Simulation summary

Within r2SCAN meta-GGA, orthorhombic Ba3AlO4F [Pnma, #62] is found to have an average volume of barium atoms by Bader partitioning of 23.4 Å3, an average volume of aluminum atoms by Bader partitioning of 3.4 Å3, an average volume of oxygen atoms by Bader partitioning of 16.3 Å3 and an average volume of fluorine atoms by Bader partitioning of 15.2 Å3.